formula, space group, case, theory, remark, result, experiment
Y10Sn3As3, P-62m, -, r2SCAN meta-GGA, -, elastic constant C11 145 GPa; elastic constant C12 49.7 GPa; elastic constant C13 35.2 GPa; elastic constant C33 114 GPa; elastic constant C44 44.7 GPa, -
RbCaMn2I8, P-3, -, r²SCAN+U+rVV10, -, mean atomic volume 41.2 Å³ per atom, -
Ca2Pd6As, C2/m, -, r2SCAN meta-GGA, -, average volume of calcium atoms by Bader partitioning 13.0 Å³; average volume of palladium atoms by Bader partitioning 19.9 Å³; average volume of arsenic atoms by Bader partitioning 16.6 Å³, -
Y3CuGeS7, P63, antisite germanium on the yttrium sublattice (Ge_Y), r²SCAN with HSE06 band edges, -, ε(0/−) − Ev 0.63 eV; Ec − ε(0/−) 2.23 eV, -
Na2CrNpO6, P21/c, -, r²SCAN+U, -, E_hull 136 meV per atom; calculated density 6.08 g/cm³, -
tetragonal WSi2, I4/mmm, -, vdW-DF3-opt2, -, formation energy -0.32 eV/atom, "formation enthalpy -92 kJ/mol (MoSi2-type, C11b, 298 K)"
Fe2CoGa, F-43m, -, OFR2, -, net magnetization 1.34 μB per atom, "Fe2CoGa (L2_1, Fm-3m): saturation moment per atom 1.27 μB"
trigonal SnSe2 (0001)/cubic GaN (111)A, -, -, r²SCAN+rVV10 with HSE06 band edges, -, VBO (film relative to the substrate) 1.78 eV; CBO (film relative to the substrate) 0.04 eV, -
ScAl2N3, Imm2, -, MS2, doubtful: it includes the strain energy of another functional's geometry, formation energy -1.50 eV/atom, -
full-Heusler TiFe2Sn, -, [001]–[110] shear strain: +5.4%, DFT-LDA, -, calculated VBM–CBM gap 0.00 eV, -
La2AgIn7, P4mm, -, r2SCAN meta-GGA, -, average volume of lanthanum atoms by Bader partitioning 27.1 Å³; average volume of silver atoms by Bader partitioning 24.4 Å³; average volume of indium atoms by Bader partitioning 26.9 Å³, -
BaZr0.762Ti0.238O3, Pm-3m, statistically disordered mixed crystal, r2SCAN meta-GGA, -, mixing enthalpy 2.7 meV per atom; regular-solution coefficient of the mixing energy 0.075 eV per shared site; calculated density 6.14 g/cm³; excess volume relative to Vegard's law 0.3 %, -